First-principles data

Calculations on Co2SrAsN [Cmcm] with r2SCAN meta-GGA yield an electrons per atom (filled shells, Co 3d) of 7.7, a band centre from the Fermi level (filled shells, Co 3d) of -2.75 eV, an electrons per atom (filled shells, As 4s) of 1.7, a band centre from the Fermi level (filled shells, As 4s) of -12.18 eV, an electrons per atom (filled shells, As 4p) of 4.1 and a band centre from the Fermi level (filled shells, As 4p) of -4.34 eV. With r2SCAN+rVV10, we obtain for amorphous Si86Zr14 oxynitride with 27% N (remark: a learned potential made the glass) a density of 2.978 g/cm³, a Young's modulus of 114 GPa, a mean coordination of the cations of 4.21, a mean bond length of 1.742 Å and a formation energy of -2.44 eV/atom. With r2SCAN meta-GGA, we obtain for Sm3Li4Ge4 [Immm] a plasma frequency of 2.78 eV, a rms Fermi velocity of 5.16 ×10⁵ m/s, a resistivity times mean free path of 34.5 ×10⁻¹⁶ Ω m², a lowest plasma frequency of 2.22 eV, a highest plasma frequency of 3.45 eV and a resistivity times mean free path along best axis of 22.4 ×10⁻¹⁶ Ω m². With r2SCAN meta-GGA, we obtain for Mg5Y4Ca [P4/mmm] a field gradient Vzz (Ca) of -1.19 ×10²¹ V/m², a field gradient's asymmetry (Ca) of 0.00, a quadrupole coupling size (Ca) of 1.17 MHz and a highest NQR line (Ca) of 0.251 MHz. With r2SCAN meta-GGA, we obtain for ZnTiHfN [Cmcm] a resistivity times mean free path of 16.9 10⁻¹⁶ Ω m², a resistivity times mean free path, along the best axis of 10.3 10⁻¹⁶ Ω m², a resistivity times mean free path, along the worst axis of 29.3 10⁻¹⁶ Ω m² and a spin polarisation of the current, negative for the minority spin of 0.00 %. With r2SCAN+rVV10 with HSE06 band edges, we obtain for the NbP(001)/K2HgO2(001) interface (remark: this method failed a lab check: a barrier's change between two metals on one substrate) an electron barrier of 2.31 eV and a hole barrier of 0.98 eV. With r2SCAN+rVV10, we obtain for Au(001) on ZrO2(210) (polar orthorhombic hafnia structure) a spacing of 2.04 Å. With r2SCAN meta-GGA, we obtain for VLi3O4 [Pnma] (at 600 K) a lattice thermal conductivity of 5.6 W/(m K), an isotopically pure lattice thermal conductivity of 5.7 W/(m K), a lattice thermal conductivity in 100 nm grains of 4.4 W/(m K), a lattice thermal diffusivity of 1.6 mm²/s, an isochoric heat capacity of 3.48 MJ/(m³ K) and a heat capacity weighted anharmonic linewidth percent of frequency of 4.2.